With DFT (r2SCAN), we obtain for Pb3ZnTi4O12 [R3] a volume of the unit cell (hexagonal axes, Z = 3) of 720.0 Å³.
Calculations on Al6AsP2Sb3 [Pmm2] with DFT-PBE yield a volume of the unit cell of 312.2 Å³ and a number of formula units Z of 1.
Calculations on Li2Ni2Al3 [I4/mmm] with DFT (r2SCAN) yield a volume of the unit cell of 189.7 Å³ and a number of formula units Z of 2.
With DFT (r2SCAN), we obtain for Ti5AlSb3 [P6_3/mcm] a volume of the unit cell of 322.2 Å³ and a number of formula units Z of 2.
With r²SCANh, we obtain for Tl8ZrTi7W8O40F8 [Cm] a volume of the unit cell (144 atoms) of 2192 Å³ and a volume per atom of 15.22 Å³.
Calculations on Eu2OsGa6Al2 [P4/mmm] with PBE+U yield a volume of the unit cell of 221.8 Å³ and a number of formula units Z of 1.
With PET-MAD-S 1.6+D3(BJ) (machine-learned potential), we obtain for Al2B3As2P3 [Cm] a volume of the unit cell of 306.8 Å³ and a number of atoms in the cell of 20.
With DFT (LDA), we obtain for Sc2InN3 [P-3m1] a volume of the unit cell of 67.58 Å³, a number of atoms in the cell of 6 and a volume per atom of 11.26 Å³.
Calculations on CdSiP2 [I-42d] with hybrid DFT (HSE06) yield a volume of the unit cell (Z = 4) of 340.0 Å³.
Calculations on CH4 [C2/c] with rVV10 yield a volume of the unit cell (Z = 4) of 173.7 Å³.
Calculations on Cu2C [R-3m] with DFT (r2SCAN) yield a volume of the unit cell (hexagonal axes, 18 atoms) of 210.6 Å³.
Calculations on ordered NbSe0.5S0.5 [Pmm2] with DFT (r2SCAN) yield a volume of the unit cell (4 atoms) of 67.34 Å³.
Calculations on CuPt-type In0.5Ga0.5As with MACE-MPA-0 (machine-learned potential) yield a volume of the unit cell (hexagonal axes) of 321.9 Å³, a number of atoms in the cell of 12 and a volume per atom of 26.83 Å³.
With rev-vdW-DF2, we obtain for ordered Hf0.5Zr0.5S2 [P1] (remark: doubtful: it relaxed to a cell whose proportions differ from the given one's by over 8%) a volume of the unit cell (24 atoms) of 532.0 Å³.
With PET-OMat-S (machine-learned potential), we obtain for BaSrIr4CuSb3 [I2_12_12_1] a volume of the unit cell of 874.4 Å³, a number of atoms in the cell of 40 and a volume per atom of 21.86 Å³.
With HSE06+D3, we obtain for D023 ZrAl3 [I4/mmm] a volume of the unit cell (16 atoms) of 262.7 Å³.
Calculations on SrCo2GaN [Cmcm] with DFT (r2SCAN) yield a volume of the unit cell of 298.6 Å³ and a number of formula units Z of 4.
With DFT (r2SCAN), we obtain for LaTiGaGe2 [I-4m2] a volume of the unit cell of 203.2 Å³ and a number of formula units Z of 2.
Calculations on Ti2AlC MAX phase [P6_3/mmc] with PET-OMat-S (machine-learned potential) yield a volume of the unit cell (Z = 2) of 112.0 Å³ and a volume per atom of 14.00 Å³.
Calculations on KSr2RuO5 [Immm] with MACE-MPA-0 (machine-learned potential) (remark: not the ground state) yield a volume of the unit cell of 281.5 Å³ and a number of formula units Z of 2.
Calculations on Th3P4 [I-43d] with DFT (r2SCAN) yield a volume of the unit cell (28 atoms) of 652.7 Å³.
With MACE-MPA-0 (machine-learned potential), we obtain for FeCoMn2 [F-43m] a volume of the unit cell (16 atoms) of 177.9 Å³ and a volume per atom of 11.12 Å³.
With vdW-DF-cx, we obtain for Zn3SeTe2 [P3m1] a volume of the unit cell (Z = 1) of 163.5 Å³ and a volume per atom of 27.25 Å³.
With MACE-MPA-0 (machine-learned potential), we obtain for Pt4CoRuCu8 [P2/m] a volume of the unit cell (Z = 1) of 186.8 Å³ and a volume per atom of 13.35 Å³.